{"compound": "2H-gallium(II) sulfide", "system": "two-dimensional (2D) nanosheet, 2 layers thick", "method": "PBE+D3(BJ)", "cleaving energy [J/m2]": 0.29}